According to r²SCAN+rVV10, NaI·2H₂O (space group P1̄, triclinic) has a total magnetization per formula unit of 0.00 μ_B. At the DFT (LDA) level, TiCoAgAl (space group P4mm) shows a total magnetization per formula unit of 0.00 μ_B. According to DFT-HSE06, Cu₃VO₄ (copper(I) orthovanadate) (space group I4̄2m, tetragonal) has a total magnetization per formula unit of 0.00 μ_B. According to DFT-r2SCAN, Cd₁₇Th₂ (space group R3̄m, rhombohedral) has a total magnetization per formula unit of 0.00 μ_B. According to DFT-PBEsol, FeMn₃Sc₂ (space group P6₃/mmc, hexagonal) has a total magnetization per formula unit of 1.40 μ_B. At the r²SCAN+U level, K8Li3Cr4O16 (space group P1) shows a total magnetization per formula unit of 3.00 μ_B. According to DFT-PBEsol, CoSrO₂ (space group P3₁21, trigonal) (remark: other calculations of this phase find no net moment) has a total magnetization per formula unit of 3.0 μ_B. According to r²SCAN+rVV10, FeMnMgS₃ (space group Cc, monoclinic) has a total magnetization per formula unit of 1.00 μ_B.